Computed values

At the HISS level, Ca1 O8 Te1 Zr2 in Cmmm shows a lowest optical-branch frequency at the BZ center (negative for an imaginary mode) of 116.7 cm-1. According to DFT-PBEsol, BaPbSe2 in R-3m has a lowest optical-branch frequency at the BZ center (negative for an imaginary mode) of 46.80 cm-1, an isotropic average of the lattice thermal conductivity tensor at 300 K of 1.276 W/m-K, a phonon thermal conductivity κ_ph in the plane normal to c at 300 K of 1.265 W/m-K, a κ_L along the c axis at 300 K of 1.298 W/m-K and a mean phonon thermal conductivity κ_ph at 300 K, excluding phonon-isotope scattering of 1.280 W/m-K. At the DFT-HSE06 level, LaAu2Li2 in I4/mmm shows a lowest optical-branch frequency at the BZ center (negative for an imaginary mode) of 64.33 cm-1. According to SevenNet-0 (machine-learned potential), L21 TiCo2Al has a lowest optical-branch frequency at the BZ center (negative for an imaginary mode) of 116.7 cm-1. At the DFT-PBEsol level, Ba1 O6 Sr5 in C2/m shows a lowest optical-branch frequency at the BZ center (negative for an imaginary mode) of 90.06 cm-1, a ⟨ε_∞⟩ of 3.956 and a direction-averaged n(0) of 1.989. According to MACE-MPA-0 (machine-learned potential), L12 TiPt3 has a lowest optical-branch frequency at the BZ center (negative for an imaginary mode) of 117.7 cm-1. At the optB86b-vdW level, B2 N1 P1 in P-4m2 (P = 8 GPa) shows a lowest optical-branch frequency at the BZ center (negative for an imaginary mode) of 408.0 cm-1. According to DFT-r2SCAN, double perovskite Sr2AlNbO6 (ε = +4.5% along [111], all other strain components zero) has a lowest optical-branch frequency at the BZ center (negative for an imaginary mode) of 43.05 cm-1, a ⟨ε_∞⟩ of 4.246, a direction-averaged n(0) of 2.061 and a birefringence n_∥ − n_⊥ relative to the optic axis of 0.026. According to HSE12s+SOC, Al2 Cs2 P2 S1 in C2/m (-1% equibiaxial strain in (001)) has a lowest optical-branch frequency at the BZ center (negative for an imaginary mode) of 50.01 cm-1. According to DFT-r2SCAN, ErPdBi in F-43m has a lowest optical-branch frequency at the BZ center (negative for an imaginary mode) of 114.9 cm-1. At the DFT-r2SCAN level, Ga2B4As3Sb3 in P3m1 (+2% biaxial strain in the (0001) plane, other dimensions held) shows a lowest optical-branch frequency at the BZ center (negative for an imaginary mode) of 50.52 cm-1. At the DFT-PBEsol level, Al4 Cu1 in R-3m shows a lowest optical-branch frequency at the BZ center (negative for an imaginary mode) of 89.96 cm-1. At the HSE12s+SOC level, As1 Ba4 Bi1 Mg2 Sb2 in Pm shows a lowest optical-branch frequency at the BZ center (negative for an imaginary mode) of 38.87 cm-1. According to DFT-r2SCAN, InAl3Sb4 in P-43m (at 2 GPa) has a lowest optical-branch frequency at the BZ center (negative for an imaginary mode) of 49.95 cm-1, an isotropic average of the lattice thermal conductivity tensor at 300 K of 21.28 W/m-K and a mean phonon thermal conductivity κ_ph at 300 K, excluding phonon-isotope scattering of 21.51 W/m-K. According to PET-OMat-S (machine-learned potential), MgAu2Ga in P4/mmm has a lowest optical-branch frequency at the BZ center (negative for an imaginary mode) of 19.47 cm-1. At the DFT-PBEsol level, Al3 Pt4 Sc1 in R-3m shows a lowest optical-branch frequency at the BZ center (negative for an imaginary mode) of 62.92 cm-1.